Simulation summary

Formula	Space group	Theory	Result
Cl4Cs6O	R-3c	r2SCAN+rVV10 shifted to the HSE06 gap	refractive index at long wavelengths 1.67; electronic permittivity 2.77; refractive index at 589 nm 1.69; birefringence at long wavelengths 0.004; birefringence at 589 nm 0.005; Abbe number 30
actinium manganese chromium oxide (AcMn3Cr4O12)	Im-3	r2SCAN+U shifted to the HSE06 gap	refractive index at long wavelengths 2.28; electronic permittivity 5.21; refractive index at 589 nm 2.37; Abbe number 17; onset of direct absorption at 1 per μm 3.35 eV; calculated onset above band gap 0.00 eV